First-principles data

Calculations on Pd4InSe8 (No. 216) with r²SCAN yield a real permittivity ε′ at 633 nm of 9.1 and an imaginary part of the dielectric function at 633 nm of 14. With r²SCAN, we obtain for MgAgIn2 (I4/mmm) a real permittivity ε′ at 633 nm of -32 and an imaginary part of the dielectric function at 633 nm of 19. With r²SCAN, we obtain for Ni2AlSi (No. 123) a real permittivity ε′ at 633 nm of 1.2 and an imaginary part of the dielectric function at 633 nm of 19. Calculations on Ti6Al2N (No. 139) with r²SCAN yield a real permittivity ε′ at 633 nm of 5.3 and an imaginary part of the dielectric function at 633 nm of 16. With r²SCAN, we obtain for Sc3BiAsO (No. 11) a real permittivity ε′ at 633 nm of 11 and an imaginary part of the dielectric function at 633 nm of 9.2. Calculations on CaAu5In2 (Immm) with r²SCAN yield a real permittivity ε′ at 633 nm of -17 and an imaginary part of the dielectric function at 633 nm of 16. With r²SCAN, we obtain for Ru2Ir (No. 63) a real permittivity ε′ at 633 nm of 7.5 and an imaginary part of the dielectric function at 633 nm of 45. Calculations on Mg2Cu3Al (P63/mmc) with r²SCAN yield a real permittivity ε′ at 633 nm of -6.7 and an imaginary part of the dielectric function at 633 nm of 25.